Calculated properties

| Compound | Symmetry | System | Functional | Remark | Defect formation energy E^f for a mid-gap Fermi level [eV] |
|---|---|---|---|---|---|
| Mg4ZnO5 | C2/m | Li on Zn's site, in the growth that favours it most | r2SCAN with HSE06 band edges | further charges may be stable | -0.77 |